First-principles data

* NbSeO$_4$ (Cmm2, #35): r2SCAN+rVV10 unit cell volume 385.4 Å³, number of formula units Z 4